Calculations on Rh₂YMgSi₂ in P-3m1 with MACE-MPA-0 (machine-learned potential) yield a volume of the unit cell of 102.3 Å³ and a number of formula units Z of 1. With DFT-PBE, we obtain for GaIn₂ScO₆ in R3 a volume of the unit cell (hexagonal axes, 30 atoms) of 361.8 Å³ and a volume per atom of 12.06 Å³.